{"compound": "monoclinic HfO2", "space_group": "P21/c", "system": "Ba on Hf's site next to Sc on Hf's site", "method": "PBE0", "pair binding energy for Ba_Hf[2-] + Sc_Hf[-] ⇌ (Ba_Hf-Sc_Hf)[3-] (energy cost of separating the pair) [eV]": -0.21}
{"compound": "orthorhombic CaGa2O4", "space_group": "Pnma", "method": "PBEsol", "total magnetic moment per atom [μB per atom]": 0.00}
{"compound": "trigonal BaSrZn2Sn2 (11-20) surface", "space_group": "P-3m1", "system": "6.9 Å film", "method": "HSE06", "remark": "doubtful: it includes the strain energy of another functional's geometry", "surface formation energy [J/m2]": 0.81}
{"compound": "SrPbSn2O6", "space_group": "R3", "method": "PBEsol+D3(BJ)", "calculated bandgap [eV]": 2.34}
{"compound": "tetragonal BaAg2As2", "space_group": "I4/mmm", "method": "r2SCAN", "imaginary part of the dielectric constant due to interband transitions at 0.5 eV": 15, "imaginary part of the dielectric constant due to interband transitions at 0.75 eV": 14, "imaginary part of the dielectric constant due to interband transitions at 1 eV": 14, "imaginary part of the dielectric constant due to interband transitions at 1.25 eV": 15, "imaginary part of the dielectric constant due to interband transitions at 1.5 eV": 16, "imaginary part of the dielectric constant due to interband transitions at 2 eV": 12}
{"compound": "CdBe3Te4", "space_group": "P-43m", "system": "(331) surface", "method": "r2SCAN+rVV10", "surface formation energy [J/m2]": 0.59}
{"compound": "Ba4SnP", "space_group": "P4/mmm", "system": "(101) surface, 4.6 Å film", "method": "PBEsol", "calculated bandgap [eV]": 0.00}
{"compound": "tetragonal ZnFe2F6", "space_group": "P42/mnm", "method": "r2SCAN+U", "band gap pressure coefficient [meV/GPa]": 17.1, "calculated dE_g/d ln V [eV]": -1.92, "calculated direct band gap deformation potential ∂Eg,dir/∂ln V [eV]": -1.92, "volume dependence of the magnetic moment, ∂ln m/∂ln V": 0.05, "bulk modulus (K) [GPa]": 113}
{"compound": "tetragonal YNi4P2", "space_group": "P42/mnm", "method": "r2SCAN", "shear modulus [GPa]": 84.9, "modulus of elasticity [GPa]": 220, "transverse contraction ratio": 0.30, "crystal density [g/cm³]": 7.19, "bulk modulus (K) [GPa]": 182, "universal elastic anisotropy (AU)": 0.18}
{"compound": "orthorhombic Y2Rh3Ge5 (110) surface", "space_group": "Ibam", "system": "outermost layer half a plane of Rh, subsurface Ge", "method": "r2SCAN", "direction-averaged surface stress (tensile positive) [N/m]": 0.9}
{"compound": "diamond-cubic Ge", "space_group": "Fd-3m", "method": "r2SCAN", "formation enthalpy [eV/atom]": 0.00}
{"compound": "cubic SrCaNi4", "space_group": "F-43m", "method": "r2SCAN", "μ_0M_s [T]": 0.080, "spin polarization P at the Fermi energy [%]": -9}